First-principles data

We ran r2SCAN+rVV10 on V3Te2 in I4/mmm and found that its magnetic moment is 0.87 μB per formula unit.
When monoclinic RbCaVI<sub>4</sub>Cl<sub>2</sub> in C2 is calculated with r²SCAN (remark: another spin order may be lower), the net moment is 2.00 μB/formula unit.
When tetragonal Hf<sub>2</sub>AuBe<sub>2</sub> in P4/mbm is calculated with r²SCAN, the net moment is 0.00 μB/formula unit.
We ran PBEsol+U on FeScO3 in R32 and found that its magnetic moment is 0.00 μB per formula unit.
We ran r²SCAN on Li23CuHf12O36 in C2 and found that its net magnetic moment is 0.00 μB/formula unit.
We ran PBEsol on monoclinic TiMnAu<sub>4</sub> in C2/m (remark: another spin order may be lower) and found that its net moment is 4.26 μB/formula unit.
When tetragonal SrAgCuSiSe<sub>4</sub> in I-4 is calculated with HSE06, the magnetic moment per formula unit is 0.00 μB.
When α-WO<sub>3</sub> in P4/nmm is calculated with r2SCAN+rVV10, the magnetic moment is 0.00 μB per formula unit.
We ran r²SCAN on hexagonal Ti<sub>4</sub>Si<sub>2</sub>N<sub>3</sub> in P6<sub>3</sub>/mmc and found that its magnetic moment is 0.00 μB per formula unit.
We ran PBEsol on Y3Cu4Ge4 in Immm and found that its net magnetic moment is 0.00 μB per formula unit.
When orthorhombic Hf<sub>3</sub>SiC in Cmcm is calculated with r²SCAN, the total spin moment is 0.00 μB/formula unit.
We ran r²SCAN on hexagonal Sc<sub>2</sub>AlN in P6<sub>3</sub>/mmc and found that its net moment per formula unit is 0.00 μB.
When orthorhombic HfCrSi in Pnma is calculated with r²SCAN, the net magnetic moment is 0.00 μB per formula unit.
When 1T-GeTe2 in P-3m1 is calculated with r2SCAN+D4, the magnetic moment per formula unit is 0.00 μB.
We ran r²SCAN on Ra2MgUO6 in R-3m and found that its magnetic moment is 0.00 μB/formula unit.
When AcTh2PS4 in P21/c is calculated with r2SCAN+rVV10, the total magnetic moment is 0.00 μB per formula unit.